formula & space group & functional & result \\
\hline
Y3Sc2AlN6 & Cm & HSE06 & theoretical largest spacing between adjacent energy levels near the Fermi level 1.295 eV; theoretical E$_{LUMO}$ − E$_{HOMO}$ 1.295 eV \\
PtPd$_{4}$Ni$_{4}$ & I4/mmm & r2SCAN & magnitude of the Ni spin magnetic moment with spin-orbit coupling 0.98 Bohr magnetons; magnitude of the Pd spin magnetic moment with spin-orbit coupling 0.29 Bohr magnetons; magnitude of the Pt spin magnetic moment with spin-orbit coupling 0.38 Bohr magnetons; net spin moment μ$_{S}$ from a spin-orbit calculation 5.09 μB per formula unit \\